DFT results

Q: What does HSE06 with spin–orbit coupling give for Ag2HgGeTe3S [Cm, monoclinic]?
A: The Seebeck coefficient at zero doping and 300 K with 1/τ(E) ∝ DOS(E) is -809 uV/K, the Seebeck coefficient at zero doping and 600 K with 1/τ(E) ∝ DOS(E) is -466 uV/K and the Seebeck coefficient at zero doping and 900 K with 1/τ(E) ∝ DOS(E) is -327 uV/K.